Within PBEsol+DMFT, trigonal Pt2PdNi3 (P3m1, no. 156) is found to have an electronic heat capacity coefficient γ of 73.80 mJ/(mol K²). Within r²SCAN, orthorhombic LaB2C (Pbam, no. 55) is found to have an energy above hull of 77 meV/atom, a cohesive energy of 6.45 eV/atom, a states at Fermi level of 0.20 per eV per atom, an unenhanced Sommerfeld coefficient of 1.92 mJ/(mol K²) and a density of 5.81 g/cm³. tetragonal Y6AgIn (I4/mmm, no. 139) was studied in r²SCAN, where its energy above hull equals 41 meV/atom, its cohesive energy equals 3.98 eV/atom, its states at Fermi level equals 0.53 per eV per atom, its unenhanced Sommerfeld coefficient equals 9.92 mJ/(mol K²) and its density equals 5.35 g/cm³. Within PBEsol+DMFT, tetragonal Sc2TiIn (P4/mmm, no. 123) is found to have an electronic heat capacity coefficient γ of 13.888 mJ/(mol K²). cubic MoNi7 (Fm-3m, no. 225) (ε_biax = -3% in the (001) plane) was studied in PBEsol+DMFT, where its electronic heat capacity coefficient γ equals 30.136 mJ/(mol K²). Within r²SCAN, hexagonal YZnSn (P6_3/mmc, no. 194) is found to have an isochoric heat capacity (50 K) of 28.5 J/(mol K), an isochoric heat capacity (100 K) of 54.9 J/(mol K), an isochoric heat capacity (200 K) of 68.7 J/(mol K), an isochoric heat capacity (298 K) of 72.0 J/(mol K), an isochoric heat capacity (600 K) of 74.1 J/(mol K) and an isochoric heat capacity (1000 K) of 74.7 J/(mol K). Within r²SCAN, tetragonal TaNbPd (P4/nmm, no. 129) is found to have an energy above hull of 0.0 meV/atom, a cohesive energy of 6.43 eV/atom, a states at Fermi level of 0.70 per eV per atom, an unenhanced Sommerfeld coefficient of 4.98 mJ/(mol K²), a density of 12.44 g/cm³ and a formation energy with spin-orbit coupling of -0.268 eV/atom. anti-NiAs-type NbN (-1.6% strain applied along the [0001] axis) was studied in PBEsol+DMFT, where its electronic heat capacity coefficient γ equals 1.048 mJ/(mol K²). Experimentally, unstrained NbN (phase not stated) has a Sommerfeld coefficient of 2.6 mJ/(mol K²) (low-temperature specific heat). tetragonal Tl2Ba2CaCu2O8 (I4/mmm, no. 139) was studied in r²SCAN, where its energy above hull equals 29 meV/atom, its cohesive energy equals 4.40 eV/atom, its states at Fermi level equals 0.08 per eV per atom, its unenhanced Sommerfeld coefficient equals 3.0 mJ/(mol K²), its density equals 7.07 g/cm³ and its formation energy with spin-orbit coupling equals -1.674 eV/atom. As measured, Tl2Ba2CaCu2O8 (I4/mmm) has a density of 7.46 g/cm³ (2212, theoretical density of ideal crystal). Within PBEsol+DMFT, KRuO3 (Pm-3m) is found to have an electronic heat capacity coefficient γ of 13.900 mJ/(mol K²). Within PBEsol+DMFT, trigonal NiAuIn2 (P-3m1, no. 164) is found to have an electronic heat capacity coefficient γ of 4.220 mJ/(mol K²). Within r²SCAN, monoclinic CeRuGeSi (P2_1/m, no. 11) is found to have an energy above hull of 0.0 meV/atom, a cohesive energy of 5.59 eV/atom, a states at Fermi level of 0.52 per eV per atom, an unenhanced Sommerfeld coefficient of 4.92 mJ/(mol K²) and a density of 7.42 g/cm³. Within r²SCAN, Ti2GeN (P63/mmc) is found to have an energy above hull of 24 meV/atom, a cohesive energy of 5.81 eV/atom, a states at Fermi level of 0.50 per eV per atom, an unenhanced Sommerfeld coefficient of 4.68 mJ/(mol K²) and a density of 5.94 g/cm³. orthorhombic La3YAl2 (Pmc2_1, no. 26) was studied in r²SCAN, where its energy above hull equals 29 meV/atom, its cohesive energy equals 4.15 eV/atom, its states at Fermi level equals 0.96 per eV per atom, its unenhanced Sommerfeld coefficient equals 13.56 mJ/(mol K²) and its density equals 5.18 g/cm³. Within PBEsol+DMFT, hexagonal HoCo3B2 (P6/mmm, no. 191) is found to have an electronic heat capacity coefficient γ of 8.568 mJ/(mol K²). BaMgGa4 (P6/mmm) was studied in r²SCAN, where its energy above hull equals 56 meV/atom, its cohesive energy equals 2.90 eV/atom, its states at Fermi level equals 0.52 per eV per atom, its unenhanced Sommerfeld coefficient equals 7.38 mJ/(mol K²) and its density equals 5.33 g/cm³. rhombohedral NiFe(PO4)2 (R3, no. 146) was studied in r²SCAN, where its energy above hull equals 70 meV/atom, its cohesive energy equals 5.13 eV/atom, its states at Fermi level equals 0.15 per eV per atom, its unenhanced Sommerfeld coefficient equals 4.3 mJ/(mol K²) and its density equals 3.65 g/cm³. tetragonal La2RuIr3P4 (P-4m2, no. 115) was studied in r²SCAN, where its energy above hull equals 0.0 meV/atom, its cohesive energy equals 6.07 eV/atom, its states at Fermi level equals 0.39 per eV per atom, its unenhanced Sommerfeld coefficient equals 9.2 mJ/(mol K²), its density equals 10.55 g/cm³ and its formation energy with spin-orbit coupling equals -1.152 eV/atom. Within r²SCAN, TaNbB4 (Immm) is found to have an energy above hull of 32 meV/atom, a cohesive energy of 7.25 eV/atom, a states at Fermi level of 0.32 per eV per atom, an unenhanced Sommerfeld coefficient of 4.62 mJ/(mol K²), a density of 9.57 g/cm³ and a formation energy with spin-orbit coupling of -0.718 eV/atom. Within r²SCAN, orthorhombic BaCaAg3 (Cmcm, no. 63) is found to have an energy above hull of 17 meV/atom, a cohesive energy of 2.83 eV/atom, a states at Fermi level of 0.48 per eV per atom, an unenhanced Sommerfeld coefficient of 5.70 mJ/(mol K²) and a density of 5.83 g/cm³. Fe6CoNi (R-3m) was studied in r²SCAN, where its energy above hull equals 12 meV/atom, its cohesive energy equals 4.76 eV/atom, its states at Fermi level equals 0.25 per eV per atom, its unenhanced Sommerfeld coefficient equals 4.72 mJ/(mol K²) and its density equals 8.17 g/cm³. Within r²SCAN, tetragonal CoPd2Pt9 (P4/mmm, no. 123) is found to have an energy above hull of 1 meV/atom, a cohesive energy of 5.41 eV/atom, a states at Fermi level of 1.31 per eV per atom, an unenhanced Sommerfeld coefficient of 37.1 mJ/(mol K²), a density of 18.77 g/cm³ and a formation energy with spin-orbit coupling of -0.068 eV/atom. Within PBEsol+DMFT, orthorhombic Ru3RhAl4 (Cmmm, no. 65) is found to have an electronic heat capacity coefficient γ of 14.544 mJ/(mol K²). cubic ZrMnCoGe (F-43m, no. 216) (ε_biax = +3% in the (001) plane) was studied in PBEsol+DMFT, where its electronic heat capacity coefficient γ equals 4.132 mJ/(mol K²).